First-principles data

FeSe in R-3m was studied in SevenNet-0 (machine-learned potential) (remark: doubtful: it relaxed to a cell whose proportions differ from the given one's by over 8%), where its cell volume V (hexagonal axes, 6 atoms) equals 89.87 Å³ and its volume per atom equals 14.98 Å³.
Within PET-MAD-S 1.6 (machine-learned potential), Sn2Si2Ge3C in Cm is found to have a volume of the unit cell (16 atoms) of 343.7 Å³.
Ba2BiInO6 in Fm-3m was studied in DFT (r2SCAN), where its unit cell volume equals 607.2 Å³ and its number of formula units Z equals 4.
Within PET-MAD-S 1.6 (machine-learned potential), Ga4Al4As7Sb in Pm is found to have a volume of the unit cell of 377.3 Å³ and a number of formula units Z of 1.
AcThPS3 in P21/m was studied in DFT (r2SCAN), where its unit cell volume equals 283.1 Å³, its number of atoms in the cell equals 12 and its volume per atom equals 23.59 Å³.
Within DFT (r2SCAN), ThSF2 in Pmmn is found to have a unit-cell volume of 130.1 Å³, a number of atoms in the cell of 8 and a volume per atom of 16.26 Å³.
La2SbO2 in I4/mmm was studied in DFT (r2SCAN), where its conventional cell volume (10 atoms) equals 230.8 Å³.
Within MACE-MPA-0 (machine-learned potential), ZnS in R3m is found to have a cell volume V (hexagonal axes) of 485.7 Å³ and a number of formula units Z of 12.
NbSSe in R3m was studied in rev-vdW-DF2, where its volume of the unit cell (hexagonal axes) equals 187.8 Å³ and its number of atoms in the cell equals 9.
Within DFT (PBEsol), PdPtS4 in Pca21 is found to have a volume of the conventional unit cell (Z = 4) of 396.6 Å³ and a volume per atom of 16.53 Å³.
Sc3Zn in I4/mmm was studied in DFT (r2SCAN), where its unit-cell volume equals 170.5 Å³, its number of atoms in the cell equals 8 and its volume per atom equals 21.31 Å³.
Within r²SCAN+rVV10, ilmenite-type TiSnO3 in R-3 is found to have a conventional cell volume (hexagonal axes, Z = 6) of 455.7 Å³.
Within DFT (PBEsol), InAsS4 in I-4 is found to have a cell volume V of 301.4 Å³, a number of formula units Z of 2 and a volume per atom of 25.12 Å³.
B1 TiC was studied in PW91, where its volume of the unit cell (Z = 4) equals 81.50 Å³ and its volume per atom equals 10.19 Å³.
CaB2SiO6 in R-3 was studied in PET-MAD-S 1.6 (machine-learned potential), where its unit-cell volume (hexagonal axes, 30 atoms) equals 282.6 Å³.
Ge2SnSiO8 in P-1 was studied in DFT (PBEsol), where its conventional cell volume equals 116.4 Å³ and its number of formula units Z equals 1.
Within DFT-LDA, Cd2STe in R3m is found to have a volume of the conventional unit cell (hexagonal axes) of 335.4 Å³, a number of formula units Z of 3 and a volume per atom of 27.95 Å³.
Within PET-OMat-S (machine-learned potential), FeCo2Se4 in C2/m is found to have a volume of the unit cell (14 atoms) of 236.5 Å³ and a volume per atom of 16.89 Å³.
AgAl4 in I4/mmm was studied in DFT (PBEsol), where its unit cell volume (Z = 2) equals 161.9 Å³.
Within DFT (PBEsol), ZrSnS3 in Pnma is found to have a unit cell volume of 462.2 Å³ and a number of formula units Z of 4.
PtCu2Al in Pmm2 was studied in r²SCAN+rVV10, where its cell volume V equals 51.65 Å³, its number of atoms in the cell equals 4 and its volume per atom equals 12.91 Å³.
Within DFT (r2SCAN), La3NiAl in P42/mnm is found to have a conventional cell volume of 544.0 Å³ and a number of formula units Z of 4.
Within OFR2, Ti2GeN in P63/mmc is found to have a unit cell volume (Z = 2) of 101.0 Å³.
Within DFT (r2SCAN), Mo6TlSe8 in R-3 is found to have a volume of the conventional unit cell (hexagonal axes, Z = 3) of 1002 Å³.
CoNi4Si10 in I4/mmm was studied in MACE-MPA-0 (machine-learned potential), where its conventional cell volume (Z = 2) equals 400.1 Å³.
Within SevenNet-l3i5 (machine-learned potential), La2RhPtP2 in P-6m2 is found to have a unit cell volume (6 atoms) of 126.7 Å³.
Within DFT (PBE), NdCr2SiC in Cmcm is found to have a conventional cell volume of 295.2 Å³ and a number of atoms in the cell of 20.
Within DFT-LDA, CrB-type CaSi in Cmcm is found to have a unit cell volume (Z = 4) of 178.0 Å³.
Au4TlIn4 in I422 was studied in DFT (r2SCAN), where its conventional cell volume (18 atoms) equals 467.5 Å³ and its volume per atom equals 25.97 Å³.
MoO3 in P2/c was studied in r²SCAN+U, where its unit cell volume (Z = 4) equals 216.0 Å³.
Within PET-OMAD-S (machine-learned potential), LuTlS2 in R-3m is found to have a cell volume (hexagonal axes) of 285.6 Å³, a number of formula units Z of 3 and a volume per atom of 23.80 Å³.
Na2NpGeTe4 in P2/m was studied in r²SCAN+rVV10, where its unit cell volume equals 244.2 Å³, its number of atoms in the cell equals 8 and its volume per atom equals 30.52 Å³.